First-principles data

compound	symmetry	case	functional	remark	result
Ba3BAsS7	Pnma	-	HSE06 hybrid DFT	-	calculated smallest valence-to-conduction band separation at the same k-point 2.52 eV; calculated band-gap energy (incl. SOC) 2.52 eV
Ca₃SeS₂	P3̄m1	S self-interstitial (Sᵢ), at the defect's most favorable μ limit	r2SCAN with HSE06 band edges	further charges may be stable	formation energy E_f of the defect with charge +2 for a Fermi level at the top of the valence band 1.60 eV; formation energy E_f of the defect with charge +1 for a Fermi level at the top of the valence band 1.78 eV; formation energy E_f of the defect with charge 0 for a Fermi level at the top of the valence band 1.94 eV; formation energy E_f of the defect with charge -2 for a Fermi level at the top of the valence band 8.03 eV